r2SCAN predicts that KAlS2 (P-43m) has a density of 1.70 g/cm³ and a cohesive energy of 3.96 eV/atom. PBEsol with the coupling to phonons predicts that tetragonal InSr2Ge2 (P4/mbm) has a Sommerfeld coefficient γ of 10.03 mJ/(mol K²).